Computed values

With DFT (r2SCAN), we obtain for Al$_3$PdTh (I4mm) a net spin moment of 0.00 μB per atom. With PBEsol+SOC, we obtain for Na2CaMnP2O8 (P-3m1) a net spin moment of 0.36 μB per atom. Calculations on MnBaF$_5$ (P2$_1$2$_1$2$_1$) with r²SCAN+U yield a net spin moment of 0.57 μB per atom. Calculations on Ni$_5$Pd$_4$Fe$_4$ (I4/m) with DFT (r2SCAN) yield a net spin moment of 1.34 μB per atom. Calculations on Al$_3$Co$_2$La$_3$ (C2/m) with DFT (r2SCAN) yield a net spin moment of 0.00 μB per atom. With r²SCAN+rVV10, we obtain for TcBaTl$_2$Br$_8$ (P2/m) a net spin moment of 0.00 μB per atom. Calculations on Al$_4$Pt$_2$CoTa (P4/mmm) with DFT (LDA) yield a net spin moment of 0.05 μB per atom. Calculations on V$_2$OCl$_4$ (Pmmn) with r²SCAN+U+rVV10 yield a net spin moment of 0.00 μB per atom. Calculations on Sr6Ge (P-62m) with DFT (r2SCAN) (remark: the magnetic order is undecided) yield a net spin moment of 0.27 μB per atom. With r²SCAN+rVV10, we obtain for Ta$_2$S (P4/nmm) a net spin moment of 0.00 μB per atom. Calculations on SnVSSe$_3$ (Cm) with r²SCAN+rVV10 yield a net spin moment of 0.17 μB per atom. Calculations on NaBiNiO4 (Imma) with r²SCAN+U yield a net spin moment of 0.00 μB per atom. Calculations on MgMnB2O5 (P-1) with r²SCAN+U yield a net spin moment of 0.00 μB per atom. Calculations on MoAg$_4$Te$_4$ (I$\bar{4}$2m) with DFT-PBEsol yield a net spin moment of 0.22 μB per atom. With r²SCAN+D4, we obtain for hcp Sc a net spin moment of 0.68 μB per atom. With DFT (r2SCAN), we obtain for Ga$_9$ZnV$_4$ (Cmmm) a net spin moment of 0.00 μB per atom.